First-principles data

- CaIn2BiP (P6_3mc): PBE unit cell volume (Z = 2) 301.5 Å³
- Ba2TiSnO6 (Pmm2): rigid-ion Morse (force field) (remark: doubtful) unit cell volume 134.4 Å³, number of formula units Z 1